Computed values

crystal & symmetry & functional & result \\
\hline
C16H28CuN2O10S4 & P-1 & r2SCAN+rVV10 & hole mass (at 3° from b) 9.4 m_e \\
PbSr$_{3}$F$_{8}$ & I4/mmm & DFT (r2SCAN) & hole mass (in the ab plane) 2.2 m_e \\